DFT results

Calculations on monoclinic Co2Pt2NiAl [C2/m] (+3% uniaxial strain along [001]) with GGA-PBEsol yield a first-shell Al bond distance (max.) of 2.686 angstrom and an average lateral strain of -0.870 %.